[GFN1-xTB (tight binding)] NaCl-type gallium(III) arsenide: cell volume V (8 atoms) = 157.0 Å³
[r2SCAN meta-GGA] CaCoRuB2 (space group I-4m2): cell volume V = 140.3 Å³, number of atoms in the cell = 10, volume per atom = 14.03 Å³
[r2SCAN meta-GGA] cubic CoFe7 (space group Im-3m): cell volume V = 184.6 Å³, number of atoms in the cell = 16
[DFT (PBEsol)] monoclinic AlCdSiN3 (space group P2_1): cell volume V (12 atoms) = 135.8 Å³, volume per atom = 11.32 Å³
[SCAN+rVV10] α-tantalum hemicarbide (space group P-3m1): cell volume V (Z = 1) = 40.70 Å³, volume per atom = 13.57 Å³
[DFT (PBEsol)] tetragonal Co6TaHfSc4 (space group I4/mmm): cell volume V = 352.5 Å³, number of atoms in the cell = 24, volume per atom = 14.69 Å³
[PET-MAD-S 1.6 (machine-learned potential)] monoclinic MoHfO5 (space group Pm): cell volume V = 94.45 Å³, number of atoms in the cell = 7
[r2SCAN meta-GGA] cubic Rh6YLaH2 (space group Fm-3m): cell volume V (40 atoms) = 551.6 Å³, volume per atom = 13.79 Å³
[DFT (PBEsol)] orthorhombic Au5Si3 (space group Pnc2): cell volume V (Z = 2) = 284.2 Å³, volume per atom = 17.76 Å³
[r2SCAN meta-GGA] cubic Ni16Mg6As7 (space group Fm-3m): cell volume V (116 atoms) = 1494 Å³
[DFT (PBEsol)] monoclinic Ni2Pt2SiGe3 (space group Pm): cell volume V (8 atoms) = 114.8 Å³
[r2SCAN+rVV10] L12 titanium trialuminide: cell volume V (Z = 1) = 61.64 Å³